Simulation summary

WCuBa2O6 [#139] / r2SCAN+U (remark: with a line 95% as strong at 584 cm⁻¹) / frequency of the strongest infrared line 292 cm⁻¹